{"formula": "RbRhSeS", "sg": "R3m, no. 160", "xc": "r2SCAN meta-GGA", "average electron effective mass [m0]": 0.40}
{"formula": "anti-Ruddlesden-Popper Ba4Sb2O", "sg": "I4/mmm", "case": "O vacancy", "xc": "r2SCAN+rVV10 with HSE06 band edges", "remark": "further charges may be stable; The perfect crystal gains by a distortion that a defect or a carrier set off in another calculation, so it is probably unstable at 0 K, and these numbers are for the undistorted form", "full width at half maximum of the emission band at 300 K for electron capture at charge +2 [eV]": 0.32}
{"formula": "Sc4Ru2GaSn", "sg": "R-3m", "xc": "r2SCAN meta-GGA", "density of states at the Fermi level [per eV per atom]": 0.46}
{"formula": "W-Rh-Pt compound WRh₅Pt₂", "sg": "I4/mmm, no. 139", "xc": "r2SCAN meta-GGA", "elastic constant C11 [GPa]": 443, "elastic constant C12 [GPa]": 220, "elastic constant C13 [GPa]": 202, "elastic constant C33 [GPa]": 425, "elastic constant C44 [GPa]": 155, "elastic constant C66 [GPa]": 202}
{"formula": "potassium copper vanadium sulfide (KCu₂VS₄)", "sg": "Ama2, no. 40", "case": "absolute temperature 300 K", "xc": "r2SCAN meta-GGA", "phonon frequency at which cumulative κ_lat reaches 50% of the total [cm-1]": 37, "phonon frequency at which cumulative κ_lat reaches 90% of the total [cm-1]": 132}
{"formula": "eta-Nb₄Ni₂C", "xc": "r2SCAN meta-GGA", "average volume per atom [A^3/atom]": 14}
{"formula": "NbSeCl₃", "sg": "P2/c, no. 13", "case": "Hᵢ", "xc": "DD-RSH-CAM", "transition level ε(0/+1) measured from the VBM [eV]": 1.02, "donor ionization energy (0/+1) [eV]": 1.65, "acceptor ionization energy (-1/0) [eV]": 2.27, "transition level ε(-1/0) measured down from the CBM [eV]": 0.40}
{"formula": "CdGeAsP", "sg": "I2₁2₁2₁, no. 24", "case": "Co_Ge, optimal growth conditions for forming the defect", "xc": "r2SCAN with HSE06 band edges", "defect formation energy ΔHD,q (q = +1, EF = EV) [eV]": 1.94, "defect formation energy ΔHD,q (q = 0, EF = EV) [eV]": 2.20, "defect formation energy ΔHD,q (q = -1, EF = EV) [eV]": 2.85, "defect formation energy ΔHD,q (q = -2, EF = EV) [eV]": 3.56, "defect formation energy ΔHD,q (q = -3, EF = EV) [eV]": 5.40}
{"formula": "Ga₂AsP(001) [zincblende (100)] deposited on GaP(100), fit 2", "xc": "r2SCAN+rVV10", "remark": "not checked against measurements", "VBO (film − the substrate) [eV]": 0.29, "CBO (film − the substrate) [eV]": -0.10}
{"formula": "zinc monoarsenide (ZnAs)", "sg": "Pbca, no. 61", "case": "V_As×, arsenic chemical potential at its upper limit", "xc": "r2SCAN meta-GGA", "E_f [eV]": 2.6}
{"formula": "silver cobalt fluoride (Ag₃CoF₆)", "sg": "R3̄m, no. 166", "xc": "r2SCAN meta-GGA", "heat of formation [eV/atom]": -1.6}
{"formula": "MgFeIr4Ga2", "sg": "P4/mmm", "xc": "r2SCAN meta-GGA", "R at λ = 450 nm [%]": 51, "R at λ = 550 nm [%]": 51, "R at λ = 633 nm [%]": 50, "R at λ = 650 nm [%]": 51}
{"formula": "tin lead telluride (Sn₃PbTe₄)", "sg": "Pm3̄m, no. 221", "case": "at 3 GPa", "xc": "r2SCAN meta-GGA", "unit cell dimension a [angstrom]": 6.281, "mass density [g/cc]": 7.194, "average nearest-neighbor distance [angstrom]": 3.141, "minimum first-shell distance around Sn [angstrom]": 3.141, "d_max from Sn to its first coordination shell [angstrom]": 3.141, "relative volume change [%]": -6.091}
{"formula": "gold phosphide (Au₂P₃)", "sg": "C2/m, no. 12", "xc": "HSE06+SOC", "undoped Seebeck coefficient along the third-best conducting direction at 300 K [μV K⁻¹]": 25, "undoped Seebeck coefficient along the third-best conducting direction at 600 K [μV K⁻¹]": -7, "undoped Seebeck coefficient along the third-best conducting direction at 900 K [μV K⁻¹]": -41}
{"formula": "Li2CN2", "sg": "I4/mmm", "xc": "r2SCAN meta-GGA", "highest polar LO phonon frequency [cm-1]": 2215}
{"formula": "barium gadolinium gallium sulfide (Ba₂GdGaS₅)", "sg": "P1̄, no. 2", "xc": "r2SCAN+rVV10", "⟨q_Bader⟩(Ba) [e]": 1.51, "⟨q_Bader⟩(Gd) [e]": 1.92, "⟨q_Bader⟩(Ga) [e]": 1.24, "⟨q_Bader⟩(S) [e]": -1.24}
{"formula": "CaMgSi", "sg": "Pnma", "case": "Al on Mg's site", "xc": "r2SCAN with HSE06 band edges", "transition level ε(0/+1) measured from the VBM [eV]": 0.28, "donor ionization energy (0/+1) [eV]": 0.01}
{"formula": "lithium manganese tin selenide (Li₂MnSnSe₄)", "sg": "I4̄, no. 82", "case": "Cr_Mn, 1 out of 4", "xc": "DFT (PBEsol)", "total spin magnetic moment of the cell [μB]": 1, "maximum local spin moment [μB]": 4.139}
{"formula": "cesium rubidium copper phosphide (CsRb₃Cu₂P₂)", "sg": "Pm, no. 6", "xc": "r2SCAN+rVV10", "E_above_hull [meV per atom]": 5, "E_coh per atom [eV/atom]": 2.73, "mass density [g/cc]": 4.09}
{"formula": "lanthanum yttrium nitride (La₅YN₆)", "sg": "C2/m, no. 12", "xc": "r2SCAN meta-GGA", "B/G ratio": 1.78, "speed of longitudinal sound waves [km s⁻¹]": 5.94, "transverse elastic wave velocity vt [km s⁻¹]": 3.37, "Debye velocity [km s⁻¹]": 3.74, "characteristic Debye temperature Θ [K]": 425, "κ_min [W/m-K]": 1.0}
{"formula": "Na₂HfSi₂O₇", "sg": "P1̄, no. 2", "case": "Hᵢ, optimal growth conditions for forming the defect", "xc": "r2SCAN with HSE06 band edges", "defect formation energy ΔHD,q (q = +1, EF = EV) [eV]": -2.27, "defect formation energy ΔHD,q (q = 0, EF = EV) [eV]": 3.03, "defect formation energy ΔHD,q (q = -1, EF = EV) [eV]": 6.40}
{"formula": "RbCuTe", "sg": "C2/m", "xc": "r2SCAN+rVV10 shifted to the HSE06 gap", "refractive index at 589 nm at 35° to the c axis": 2.17, "refractive index along the b axis at 589 nm": 2.79, "n (λ = 589 nm, E at 47° to a)": 2.79}
{"formula": "Zn-Ag-Zr-Bi compound ZnAg₃Zr₄Bi₄", "sg": "I4mm, no. 107", "xc": "HSE06 hybrid DFT", "calculated band gap [eV]": 0.0}
{"formula": "calcium actinium plutonium nitride (Ca₃Ac₂PuN₆)", "sg": "C2/m, no. 12", "xc": "r2SCAN meta-GGA", "electron effective mass along [010] [m0]": 3.4, "me*[100] [m0]": 6.7}